Calculated properties

r²SCAN+D3(BJ) predicts that ZrClBr2 in Cmcm, #63 has a crystallographic density D_x of 4.044 g/cc, a mean nearest-neighbour (NN) spacing of 2.620 Å, a lattice constant a of 11.81 Å, a unit cell dimension b of 6.493 Å, a length of lattice vector c of 6.138 Å and a mean bond length at the Cl site for 2-fold coordination of 2.545 Å.